First-principles data

At the DFT (r2SCAN) level, NiBe₃Al₂ [#63] shows a total magnetic moment per formula unit of 0.00 μB.

At the DFT (PBEsol) level, BaHf2N3 [I4/mmm] shows a magnetic moment of 0.00 μB/formula unit.

At the LAK level, Cr₂NbN₃ [#71] shows a net magnetic moment of 4.43 μB/formula unit.

At the DFT (r2SCAN) level, NaCaGa₂Sn₂ [#194] shows a magnetic moment of 0.00 μB per formula unit.